At the r2SCAN meta-GGA level, Hf3Ni2Ir [Cmmm] shows an electron occupation of the 5d subshell per hafnium atom of 3.1, a band center ε_5d − EF of occupied Hf states of -3.00 eV, an electron occupation of the 3d subshell per nickel atom of 8.8, a band center ε_3d − EF of occupied Ni states of -2.31 eV, an electron occupation of the 5d subshell per iridium atom of 7.9 and a band center ε_5d − EF of occupied Ir states of -3.83 eV.
At the r2SCAN meta-GGA level, non-crystalline Fe74P18B8 (remark: a learned potential made the glass) shows a phonon heat capacity Cv(100 K) in the harmonic approximation of 0.245 J g⁻¹ K⁻¹, a phonon heat capacity Cv(150 K) in the harmonic approximation of 0.345 J g⁻¹ K⁻¹, a phonon heat capacity Cv(200 K) in the harmonic approximation of 0.404 J g⁻¹ K⁻¹, a phonon heat capacity Cv(250 K) in the harmonic approximation of 0.439 J g⁻¹ K⁻¹, a phonon heat capacity Cv(300 K) in the harmonic approximation of 0.461 J g⁻¹ K⁻¹ and a phonon heat capacity Cv(400 K) in the harmonic approximation of 0.485 J g⁻¹ K⁻¹.
At the r2SCAN meta-GGA level, LiMnNiGe [F-43m] shows a Bader partial charge averaged over Li sites of 0.83 e, a Bader partial charge averaged over Mn sites of 0.53 e, a Bader partial charge averaged over Ni sites of -0.68 e and a Bader partial charge averaged over Ge sites of -0.68 e.
According to r2SCAN+U, TiTa3O6 [R-3] has a clamped-ion dielectric permittivity ε(∞) of 9.40, an ionic dielectric constant ε_ion of 11.7, an index of refraction (n) of 3.07, an optical anisotropy Δn of 0.309, a sub-gap reflectivity R of 0.258 and an αe of 22.9 Å³ per formula unit.
At the r2SCAN+D3(BJ) level, a neutral vacant Se site (site 4 of 6) in HfPt3S2Se6 [Cm, monoclinic] (24-atom cell) shows an average outward displacement of the defect's nearest neighbors of 0.015 Å and a maximum atomic displacement in the host lattice of 0.048 Å.
According to r2SCAN meta-GGA, Ta [Im-3m] has a root-mean-square displacement of Ta along one axis at 298 K of 0.074 Å.
At the r2SCAN+U level, CrMoO4 [I41md, tetragonal] shows a Mo quadrupolar coupling constant CQ (absolute value) of 2.78 MHz and a highest ν_NQR(Mo) of 0.816 MHz.
According to HSE06 hybrid DFT, CoTa2Se6 [P-1, triclinic] has a calculated electronic band gap of 0.00 eV.
At the HSE06 hybrid DFT level, Rb4TlF5 [I4] shows a calculated smallest valence-to-conduction band gap at the same k-point of 5.905 eV.
At the HSE06 hybrid DFT level, a La interstitial in high-temperature La2WO6 (remark: further charges may be stable) shows a trap level Et − Ev (2+/3+) of 3.42 eV, a trap depth Ec − Et (2+/3+) of 0.92 eV, a trap level Et − Ev (1+/2+) of 4.12 eV and a trap depth Ec − Et (1+/2+) of 0.22 eV.
According to r2SCAN meta-GGA, ZrTi3C2 [P-3m1] has an intensity reflection coefficient at 450 nm of 40 %, an intensity reflection coefficient at 550 nm of 37 %, an intensity reflection coefficient at 633 nm of 40 % and an intensity reflection coefficient at 650 nm of 41 %.
According to r2SCAN+U+rVV10, Tl2AgCrBr6 [P21/c, monoclinic] has an average atomic basin volume of thallium from Bader analysis of 30.7 Å3, an average atomic basin volume of silver from Bader analysis of 18.9 Å3, an average atomic basin volume of chromium from Bader analysis of 10.3 Å3 and an average atomic basin volume of bromine from Bader analysis of 32.1 Å3.
According to HSE06 + spin-orbit coupling, Ca4Bi2O [I4/mmm] has an intrinsic a-axis conductivity per unit relaxation time (σa/τ) at T = 600 K of 0.00078 ×10¹⁸ per Ω m s, an intrinsic a-axis conductivity per unit relaxation time (σa/τ) at T = 900 K of 0.024 ×10¹⁸ per Ω m s, an intrinsic σ/τ along c at 600 K of 0.00034 ×10¹⁸ per Ω m s and an intrinsic σ/τ along c at 900 K of 0.011 ×10¹⁸ per Ω m s.
At the r2SCAN meta-GGA level, BiHfGe2O8 [I-4m2] shows an imaginary dielectric function ε2 (interband only) at 0.5 eV of 0.00, an imaginary dielectric function ε2 (interband only) at 0.75 eV of 0.00, an imaginary dielectric function ε2 (interband only) at 1 eV of 0.00, an imaginary dielectric function ε2 (interband only) at 1.25 eV of 0.00, an imaginary dielectric function ε2 (interband only) at 1.5 eV of 0.06 and an imaginary dielectric function ε2 (interband only) at 2 eV of 1.3.
At the r2SCAN+D3 level, (NH4)6Sb4(SO4)3F12 [P3, trigonal] shows a lattice parameter a of 16.867 Å and a c of 7.437 Å. In experiments on it, a = 16.993, c = 7.514 Å (trigonal, single crystal, 153 K, X-ray diffraction).
At the r2SCAN with HSE06 band edges level, a Ge-on-Mg antisite in orthoenstatite-type magnesium metagermanate (site 8c at 0.15 0.12 0.16) (remark: further charges may be stable) shows a PL band width W(300 K) for hole capture by the 0 state of 0.72 eV.
According to HSE06 + spin-orbit coupling, Sc2S3 (scandium(III) sulfide) [Fddd, orthorhombic] has a thermopower S (undoped, T = 900 K) of -332 μV/K.
At the r2SCAN meta-GGA level, LaCeNiSe4 [P21/m, monoclinic] shows an electron occupation of the 3d subshell per nickel atom of 8.8, a band center ε_3d − EF of occupied Ni states of -1.91 eV, an electron occupation of the 4p subshell per selenium atom of 4.5 and a band center ε_4p − EF of occupied Se states of -3.30 eV.
At the r2SCAN meta-GGA level, Er2CuGe4O12 [P-1] (remark: 4f levels left out) shows an E_above_hull of 29 meV/atom, a crystallographic density Dx of 5.93 g/cm^3 and a net non-4f magnetic moment of 1 μB per formula unit.
At the r2SCAN + spin-orbit coupling level, positive charge carriers (holes) in AsTeSe [C2/m, monoclinic] (remark: The undoped crystal's own electrons and holes change the coefficient by 10 μV/K or more up to 10¹⁹ per cm³ at 600 K and up to 10¹⁹ at 900 K, and the second set's often at heavier doping and lower temperature too. Those values hang on the gap, and on giving electrons and holes the same relaxation time. r2SCAN usually makes a gap too narrow. HSE06 gives these bands a gap of 0.43 eV) shows a S (300 K, doping 1e+18 cm⁻³) of 272 μV/K, a S (300 K, doping 1e+19 cm⁻³) of 144 μV/K, a S (300 K, doping 1e+20 cm⁻³) of 123 μV/K and a S (300 K, doping 1e+21 cm⁻³) of 26 μV/K.
According to r2SCAN+U ΔSCF, La2Si3O9 [P63/m, hexagonal] has a Stokes shift ΔS for Ce³⁺ ions of 0.80 eV.
According to r2SCAN+rVV10, WAsO4 [Pmc21, orthorhombic] has a crystallographic density Dx of 5.88 g/cm^3, an energy relative to competing phases of 85 meV/atom and a cohesive energy Ec of 5.64 eV per atom.
According to r2SCAN meta-GGA, MgNi2Cu [I4/mmm, tetragonal] has an unscreened plasma energy of the conduction electrons of 5.49 eV, a minimum unscreened plasma energy over polarizations of 5.32 eV, a lowest plasmon energy of 9.84 eV, a localized surface plasmon resonance quality factor −ε1/ε2 at 633 nm of 0.40, an absorptance averaged over the solar spectrum in the opaque limit of 37 % and a visible transmittance T_vis at a film thickness of 10 nm of 29 %.
According to AM05, antifluorite diberyllium boride has a C33 of 266 GPa, a C44 of 135 GPa and a C66 of 135 GPa.
At the r2SCAN+rVV10 level, La4SBr5 [C2/m, monoclinic] shows a L* of 62, an a* of 6, a CIE 1976 b* coordinate of 17 and a CIELAB chroma C* of 18.
At the r2SCAN meta-GGA level, Ti3PtN [I4/mcm, tetragonal] shows a Bader partial charge averaged over Ti sites of 1.53 e, a Bader partial charge averaged over Pt sites of -2.62 e and a Bader partial charge averaged over N sites of -1.96 e.
At the r2SCAN+rVV10 level, AlSbO3 [P212121] shows a calculated band gap energy Eg of the free-standing monolayer of 5.14 eV, a calculated Eg,dir (monolayer) of 5.21 eV and a calculated monolayer bandgap with SOC of 5.11 eV.
At the r2SCAN meta-GGA level, Y3Pd2Ga [P4/mmm, tetragonal] shows a shear modulus of elasticity of 34.1 GPa, a modulus of elasticity of 90.3 GPa, a Poisson ratio of 0.32, a crystallographic density Dx of 6.94 g/cm^3, an incompressibility K of 85.9 GPa and a universal anisotropy index A^U of 0.06.
At the HSE06 + spin-orbit coupling level, n-type conduction in ordered Mg0.25Zn0.75Se [I-42m, tetragonal] shows a largest ratio of power factor to scattering time at 300 K of 1.6 ×10¹⁰ W/(m K² s), a largest ratio of power factor to scattering time at 600 K of 4.4 ×10¹⁰ W/(m K² s) and a largest ratio of power factor to scattering time at 900 K of 7.8 ×10¹⁰ W/(m K² s).
According to HSE06 hybrid DFT, Mn2CoGa [P4mm, tetragonal] (on the lattice of Mn2CoAl) (remark: doubtful: it relaxed to a cell whose proportions differ from the given one's by over 8%; without LO-TO splitting) has a highest Γ-point phonon frequency of 239 1/cm.
According to HSE06 + spin-orbit coupling, electrons in K2ThF6 [P-62m] has a largest ratio of power factor to scattering time at 300 K of 3.6 ×10¹⁰ W/(m K² s), a largest ratio of power factor to scattering time at 600 K of 6.8 ×10¹⁰ W/(m K² s) and a largest ratio of power factor to scattering time at 900 K of 7.4 ×10¹⁰ W/(m K² s).
At the rMS-RPBEl level, the (100) surface of LaCuCoP2 [I-4m2] (5.9 Å film) shows a net spin moment of 0.13 μB per atom.